non-crystalline HfO2-SiO2-Al2O3 (30.1 mol% SiO2 and 3.6 mol% Al2O3, balance HfO2) by r²SCAN with HSE06's shift (remark: a learned potential made the glass) => calculated optical band gap E_g from the Tauc plot 5.80 eV, refractive index at a wavelength of 633 nm 1.920
non-crystalline Hf0.51Al0.49O0.99N0.51 by r²SCAN with HSE06's shift (remark: a learned potential made the glass) => calculated optical band gap E_g from the Tauc plot 3.78 eV, refractive index at a wavelength of 633 nm 2.140